We ran r²SCAN+rVV10 on Nb2WTe4Se2 [R3m] and found that its slope of ln(magnetic moment) vs. ln(volume) is 1.15 and its incompressibility K is 33.0 GPa. When lanthanum manganese copper carbide (LaMnCuC) [#129] is calculated with r2SCAN, the slope of ln(magnetic moment) vs. ln(volume) is 1.39 and the incompressibility K is 93.7 GPa. We ran r²SCAN+U on strontium nickel rhodium oxide (Sr2NiRhO6) [#14] and found that its slope of ln(magnetic moment) vs. ln(volume) is 0.23 and its incompressibility K is 147 GPa. When the La-In compound La5In3 [#140] is calculated with r2SCAN, the slope of ln(magnetic moment) vs. ln(volume) is 3.65 and the incompressibility K is 39.1 GPa. When O3-LiTiS2 is calculated with r2SCAN, the slope of ln(magnetic moment) vs. ln(volume) is 0.31 and the incompressibility K is 64.7 GPa. When Y2Co2Si2C [#12] is calculated with r2SCAN, the slope of ln(magnetic moment) vs. ln(volume) is 4.20 and the incompressibility K is 126 GPa. We ran r2SCAN on ScTiGa2 [P4/mmm] and found that its slope of ln(magnetic moment) vs. ln(volume) is 0.73 and its incompressibility K is 99.6 GPa. When zinc palladium gold oxide (ZnPd2AuO6) [#65] is calculated with r2SCAN, the slope of ln(magnetic moment) vs. ln(volume) is 0.19 and the incompressibility K is 193 GPa. When titanium gallium carbide (Ti6Ga2C) [#225] is calculated with r2SCAN, the slope of ln(magnetic moment) vs. ln(volume) is 5.82 and the incompressibility K is 131 GPa. We ran r2SCAN on Hf4FeRu3 [Pmmm] and found that its slope of ln(magnetic moment) vs. ln(volume) is 3.31 and its incompressibility K is 196 GPa. We ran r2SCAN on the Mn-Ni-Sn compound MnNiSn [#216] and found that its slope of ln(magnetic moment) vs. ln(volume) is 0.43 and its incompressibility K is 102 GPa. We ran r2SCAN on Sc2FeNiC [P4/mmm] and found that its slope of ln(magnetic moment) vs. ln(volume) is 1.73 and its incompressibility K is 121 GPa. When La5Al2Bi [I4/mcm] is calculated with r2SCAN, the slope of ln(magnetic moment) vs. ln(volume) is 1.74 and the incompressibility K is 42.0 GPa. When ordered Hf0.5Zr0.5Co2 [#216] is calculated with r2SCAN, the slope of ln(magnetic moment) vs. ln(volume) is 1.64 and the incompressibility K is 175 GPa. When platinum gold oxide (Pt3AuO6) [#65] is calculated with r2SCAN, the slope of ln(magnetic moment) vs. ln(volume) is 0.24 and the incompressibility K is 219 GPa.